Simulation summary

Ba2PuO5(OH) (space group P1, No. 1); r²SCAN+U; formation energy per atom -2.58 eV per atom
LiF2H (space group P63/mmc, No. 194), neutral interstitial hydrogen (H_{i}), periodic cell with 32 atoms; Hartree-Fock; total spin moment per cell 1 μB; highest spin magnetic moment among all atomic sites 0.435 μB